First-principles data

SCAN run on Ar in Fm-3m, at 2 GPa (remark: doubtful: it includes the strain energy of another functional's geometry) finished: enthalpy relative to the bcc structure = -10.75 meV/atom